{"compound": "Cu2ZnO3", "space_group": "I-4m2", "method": "r²SCAN+U", "computed energy gap [eV]": 1.4}